Calculated properties

At the r2SCAN level, HgBeZr (Cmcm) shows an interband contribution to ε_2 at 0.5 eV of 27, an interband contribution to ε_2 at 0.75 eV of 23, an interband contribution to ε_2 at 1 eV of 24, an interband contribution to ε_2 at 1.25 eV of 29, an interband contribution to ε_2 at 1.5 eV of 31 and an interband contribution to ε_2 at 2 eV of 40.

At the r2SCAN level, YPd3Zn9 (C2/m) shows an interband contribution to ε_2 at 0.5 eV of 178, an interband contribution to ε_2 at 0.75 eV of 94, an interband contribution to ε_2 at 1 eV of 47, an interband contribution to ε_2 at 1.25 eV of 29, an interband contribution to ε_2 at 1.5 eV of 18 and an interband contribution to ε_2 at 2 eV of 11.

At the r2SCAN level, BiZnAu₅ (P4/mmm) shows an interband contribution to ε_2 at 3 eV of 7.4 and an interband contribution to ε_2 at 5 eV of 4.9.

At the r2SCAN level, Heusler SnHfPd₂ shows an interband contribution to ε_2 at 3 eV of 13 and an interband contribution to ε_2 at 5 eV of 16.

At the r2SCAN level, Ca2Pt3Ga4Sn (P-4m2) shows an interband contribution to ε_2 at 0.5 eV of 76, an interband contribution to ε_2 at 0.75 eV of 42, an interband contribution to ε_2 at 1 eV of 32, an interband contribution to ε_2 at 1.25 eV of 26, an interband contribution to ε_2 at 1.5 eV of 17 and an interband contribution to ε_2 at 2 eV of 16.

According to r2SCAN, VNiGa2 (P4/mmm) has an interband contribution to ε_2 at 0.5 eV of 28, an interband contribution to ε_2 at 0.75 eV of 30, an interband contribution to ε_2 at 1 eV of 39, an interband contribution to ε_2 at 1.25 eV of 29, an interband contribution to ε_2 at 1.5 eV of 26 and an interband contribution to ε_2 at 2 eV of 20.

At the r²SCAN+rVV10 level, Bi₅PtBa₂ (I4mm) shows an interband contribution to ε_2 at 0.5 eV of 51, an interband contribution to ε_2 at 0.75 eV of 53, an interband contribution to ε_2 at 1 eV of 51, an interband contribution to ε_2 at 1.25 eV of 23, an interband contribution to ε_2 at 1.5 eV of 18 and an interband contribution to ε_2 at 2 eV of 17.

At the r2SCAN level, Cu₃La₂Ge (Fmmm) shows an interband contribution to ε_2 at 0.5 eV of 66, an interband contribution to ε_2 at 0.75 eV of 57, an interband contribution to ε_2 at 1 eV of 40, an interband contribution to ε_2 at 1.25 eV of 25, an interband contribution to ε_2 at 1.5 eV of 18 and an interband contribution to ε_2 at 2 eV of 15.

According to r2SCAN, AlNi₇Ca₂P₃ (I-4m2) has an interband contribution to ε_2 at 0.5 eV of 35, an interband contribution to ε_2 at 0.75 eV of 41, an interband contribution to ε_2 at 1 eV of 42, an interband contribution to ε_2 at 1.25 eV of 24, an interband contribution to ε_2 at 1.5 eV of 20 and an interband contribution to ε_2 at 2 eV of 15.

At the r2SCAN level, MnRh5S (P4/mmm) shows an interband contribution to ε_2 at 0.5 eV of 102, an interband contribution to ε_2 at 0.75 eV of 75, an interband contribution to ε_2 at 1 eV of 59, an interband contribution to ε_2 at 1.25 eV of 47, an interband contribution to ε_2 at 1.5 eV of 35 and an interband contribution to ε_2 at 2 eV of 22.

At the r2SCAN level, Al₂In₂Sr (I4/mmm) shows an interband contribution to ε_2 at 0.5 eV of 33, an interband contribution to ε_2 at 0.75 eV of 22, an interband contribution to ε_2 at 1 eV of 18, an interband contribution to ε_2 at 1.25 eV of 22, an interband contribution to ε_2 at 1.5 eV of 31 and an interband contribution to ε_2 at 2 eV of 29.

At the r2SCAN level, ZnRh₂Ba₂ (Immm) shows an interband contribution to ε_2 at 0.5 eV of 21, an interband contribution to ε_2 at 0.75 eV of 22, an interband contribution to ε_2 at 1 eV of 29, an interband contribution to ε_2 at 1.25 eV of 26, an interband contribution to ε_2 at 1.5 eV of 20 and an interband contribution to ε_2 at 2 eV of 14.

According to r2SCAN, SnMg₂SrGe (I4mm) has an interband contribution to ε_2 at 3 eV of 14 and an interband contribution to ε_2 at 5 eV of 5.5.

At the r2SCAN level, Mg3Pt12Cu (P4/mmm) shows an interband contribution to ε_2 at 3 eV of 12 and an interband contribution to ε_2 at 5 eV of 4.7.

According to r2SCAN, Y2NiPd (P21/m) has an interband contribution to ε_2 at 3 eV of 9.9 and an interband contribution to ε_2 at 5 eV of 6.2.

According to r2SCAN, Sn₂Ag₄Sr (P4₂/mnm) has an interband contribution to ε_2 at 3 eV of 9.0 and an interband contribution to ε_2 at 5 eV of 5.0.

According to r2SCAN, Lu2Ni3B6 (Cmmm) has an interband contribution to ε_2 at 0.5 eV of 45, an interband contribution to ε_2 at 0.75 eV of 37, an interband contribution to ε_2 at 1 eV of 33, an interband contribution to ε_2 at 1.25 eV of 35, an interband contribution to ε_2 at 1.5 eV of 30 and an interband contribution to ε_2 at 2 eV of 19.

At the r2SCAN level, CuLuSb₂ (P4/nmm) shows an interband contribution to ε_2 at 3 eV of 21 and an interband contribution to ε_2 at 5 eV of 8.8.

According to r2SCAN, V6PdAl (Pm-3) has an interband contribution to ε_2 at 0.5 eV of 100, an interband contribution to ε_2 at 0.75 eV of 59, an interband contribution to ε_2 at 1 eV of 55, an interband contribution to ε_2 at 1.25 eV of 55, an interband contribution to ε_2 at 1.5 eV of 44 and an interband contribution to ε_2 at 2 eV of 31.

At the r2SCAN level, Nb2Ni3Ga (Fmmm) shows an interband contribution to ε_2 at 0.5 eV of 56, an interband contribution to ε_2 at 0.75 eV of 50, an interband contribution to ε_2 at 1 eV of 41, an interband contribution to ε_2 at 1.25 eV of 37, an interband contribution to ε_2 at 1.5 eV of 34 and an interband contribution to ε_2 at 2 eV of 31.

According to r2SCAN, OsTc (P-6m2) has an interband contribution to ε_2 at 3 eV of 39 and an interband contribution to ε_2 at 5 eV of 15.

According to r2SCAN, Ru₄Ca₃Ge₄ (I-43m) has an interband contribution to ε_2 at 0.5 eV of 52, an interband contribution to ε_2 at 0.75 eV of 55, an interband contribution to ε_2 at 1 eV of 30, an interband contribution to ε_2 at 1.25 eV of 30, an interband contribution to ε_2 at 1.5 eV of 17 and an interband contribution to ε_2 at 2 eV of 12.

At the r²SCAN+rVV10 level, BiTh (Pm-3m) shows an interband contribution to ε_2 at 3 eV of 20 and an interband contribution to ε_2 at 5 eV of 9.7.

According to r2SCAN, Sr3Pt4Ga2 (C2/m) has an interband contribution to ε_2 at 0.5 eV of 79, an interband contribution to ε_2 at 0.75 eV of 39, an interband contribution to ε_2 at 1 eV of 23, an interband contribution to ε_2 at 1.25 eV of 19, an interband contribution to ε_2 at 1.5 eV of 15 and an interband contribution to ε_2 at 2 eV of 15.